First-principles data

In2H2I3Br (Fmm2) by rSCAN (remark: doubtful: it includes the strain energy of another functional's geometry) -> ΔE<sub>f</sub> -0.43 eV per atom
Na<sub>2</sub>YAsO<sub>4</sub> (No. 10) by WC -> cell volume per atom 13.0 Å³ per atom
BaIrGa (P63/mmc) by DFT-r2SCAN -> unscreened Drude plasma frequency ħω_p 3.65 eV, lowest bare plasma energy over all polarisations 2.94 eV, lowest plasmon energy 10.75 eV, solar absorptance of an opaque sample 46 %, luminous transmittance of a 10 nm thick film 21 %, bandwidth of hyperbolic dispersion 0.00 eV
HfTaRu<sub>2</sub> (No. 123) by DFT-r2SCAN -> reflectance dip wavelength 690 nm, dip reflectance 42 %
La<sub>2</sub>PdPt<sub>3</sub>Al<sub>4</sub> (No. 115) by DFT-r2SCAN -> density of states at the Fermi level 0.72 per eV per atom
MgSnGeO5 (C2/c) by DFT-r2SCAN -> pressure derivative of the band gap 49.1 meV/GPa, theoretical V(dE_g/dV) -5.55 eV, theoretical volume deformation potential of the minimum direct band gap -5.55 eV, bulk modulus 113 GPa
ZrTe<sub>2</sub>At<sub>2</sub> (No. 2) by r2SCAN+rVV10 -> ΔE<sub>f</sub> -0.71 eV per atom
Sc<sub>2</sub>InSn (No. 123), 119Sn Mössbauer spectroscopy by DFT-r2SCAN -> Sn isomer shift δ (vs. CaSnO<sub>3</sub> or SnO<sub>2</sub>) 1.84 mm/s, electric quadrupole splitting at the tin nucleus 1.39 mm/s, tin electric field gradient (V<sub>zz</sub>) -16.7 ×10²¹ V/m², EFG asymmetry parameter η at the Sn site 0.00
Ca3Ni2As4 (C2/m) by DFT-r2SCAN -> density of states at the Fermi level 0.40 per eV per atom
Sr<sub>2</sub>RhBiN (No. 123) by r2SCAN+rVV10 -> density of states at the Fermi level 0.51 per eV per atom
YPdAl (No. 62) by DFT-r2SCAN -> density of states at the Fermi level 0.44 per eV per atom
CsK<sub>2</sub>BSe<sub>3</sub> (No. 59) by r2SCAN+rVV10 shifted to the HSE06 gap -> RI (long-wavelength limit) 1.89, high-frequency relative permittivity 3.59, n(589 nm) 1.97, double refraction at long wavelengths 0.226, birefringence at 589 nm 0.281, reciprocal dispersive power 15
trippkeite CuAs<sub>2</sub>O<sub>4</sub>, temp. 300 K by DFT-r2SCAN -> κ<sub>ph</sub> 2.1 W/(m K), lattice thermal conductivity without isotope scattering 2.2 W/(m K), phonon thermal conductivity κ<sub>ph</sub> in grains of size 100 nm 2.0 W/(m K), thermal diffusivity due to phonons 0.99 mm²/s, volumetric heat capacity at constant volume 2.15 MJ/(m³ K), anharmonic phonon line width in % of frequency (heat-capacity-weighted average) 5.2
Ca<sub>2</sub>MgS<sub>3</sub> (No. 9) by DFT-r2SCAN -> lowest optical phonon frequency at Γ (imaginary shown as negative) 53.62 cm-1, direction-averaged optical dielectric constant 3.557, static refractive index n(0) averaged over directions 1.886
FrRbNaSb (No. 164) by r2SCAN+rVV10 -> hole eff. mass (ab plane) 3.1 mₑ, hole mass parallel to the c-axis 3.5 mₑ
Ba2PtBi6 (P-3m1) by r2SCAN+rVV10 -> barium electric field gradient (V<sub>zz</sub>) 3.23 ×10²¹ V/m², EFG asymmetry parameter η at the Ba site 0.00, Ba NQCC (absolute value) 18.4 MHz, max. NQR freq. (Ba) 9.21 MHz, bismuth electric field gradient (V<sub>zz</sub>) 34.9 ×10²¹ V/m², EFG asymmetry parameter η at the Bi site 0.87